Sr2InN2 (Cmce) | r²SCAN | resistivity–mean free path product along the worst axis 96.7 ×10⁻¹⁶ Ω m² | transport spin polarisation 10 %
Au3Co2Hf3 (#189), (10-11) slab | r²SCAN | surface energy γ 1.90 J/m^2
AlNbO4 (#109), Hg atom occupying an Al lattice site, 1/6 substitution | HSE (remark: doubtful: a missing or small moment may come from starting with too little spin, or none) | theoretical HOMO-LUMO energy gap ΔEHL 0.000 eV
Cl3GaH6N2 (#12) | r2SCAN+rVV10 | number of 4s electrons per gallium atom in filled states 0.7 | DOS-weighted average of E − E_VBM over occupied Ga 4s states -6.79 eV | number of 4p electrons per gallium atom in filled states 0.9 | DOS-weighted average of E − E_VBM over occupied Ga 4p states -3.19 eV | number of 2p electrons per nitrogen atom in filled states 4.2 | DOS-weighted average of E − E_VBM over occupied N 2p states -5.79 eV
F8K3NiTl3 (#166) | r2SCAN+U | Ni-projected spin moment magnitude from a calculation with spin-orbit coupling 1.76 μB | net spin moment μS from a spin-orbit calculation 2.00 μB per formula unit
AgAl2CuS4 (#121), P = 15 GPa | r²SCAN | me* 0.49 m_e
HTi (#225), (311) slab | r²SCAN | workfunction 3.92 eV
BaNa4Sb2 (#166) | r2SCAN+rVV10 | electron density-of-states effective mass 0.86 m_e | electron effective density of states (Nc) at 300 K 2e+19 per cm³ | splitting between the lowest and second-lowest conduction bands 0.45 eV | effective mass of a hole (m*h) 0.71 m_e | valence-band density-of-states effective mass 2.0 m_e | effective DOS Nv (T = 300 K) 7.3e+19 per cm³
dittmarite-type NH4CoPO4·H2O | r2SCAN+U+rVV10 | energy above the hull (EAH) 0.0 meV/atom | density ρ 2.72 g/cm^3; vs expt.: density = 2.66 g/cm³ (orthorhombic)
Mg2CuGa6 (C2/m) | r²SCAN | B0 69 GPa
Ba4GeP4 (#137) | r2SCAN+rVV10 | energy separation between the two highest valence bands 0.00 eV
Cu(001) bonded to YF3(010) | r2SCAN+rVV10 (remark: this method failed a lab check: a work of adhesion's change between two substrates) | work of separation 0.44 J/m^2 | work of adhesion (capped at twice the metal surface energy) 0.44 J/m^2 | contact angle (CA) 141 deg
Lu2O3(110) on a Bi4Si3O12(110) substrate | r2SCAN+rVV10 | work of separation 1.53 J/m^2 | closest atomic contact across the interface 2.15 angstrom | interfacial dipole -0.99 eV
SrOs2O6 (P-31m) | HSE (remark: doubtful: it includes the strain energy of another functional's geometry) | formation energy -1.33 eV/atom
CdClLiSe (#160) | GGA-PBEsol | V/N 25.4 Å³/atom
CaAg4Al2 (I4/mmm) | r²SCAN | B0 87 GPa
Al3N2P (#156) | GGA-PBEsol | B0 138 GPa
As2AuCdLa (#156) | PET-OMAD-S (machine-learned potential) | formation energy -0.69 eV/atom
YZrSbO6 (P-31c) | r²SCAN | energy above the hull (EAH) 84 meV/atom | crystal binding energy relative to isolated atoms 6.18 eV/atom | density ρ 5.52 g/cm^3 | ΔHf (incl. SOC) -2.912 eV/atom
Ta4Ru5Zn (P4/mmm) | r²SCAN | mean Ta Bader volume 13.1 Å3 | mean Ru Bader volume 17.8 Å3 | mean Zn Bader volume 11.7 Å3
B6CdO18SnSr6 (#148) | r²SCAN | energy above the hull (EAH) 0.0 meV/atom | crystal binding energy relative to isolated atoms 6.06 eV/atom | density ρ 4.62 g/cm^3 | ΔHf (incl. SOC) -2.823 eV/atom
CaNi2O9P2 (#62) | HSE | theoretical band gap in one spin channel 3.63 eV
Ba2Pd3Sb4Y (#115) | r2SCAN+rVV10 | V/N 26.3 Å³/atom
delafossite LaCuO2 (R-3m), +2.4% biaxial strain in the (0001) plane, other dimensions held | SCAN+rVV10 | theoretical smallest direct gap 2.747 eV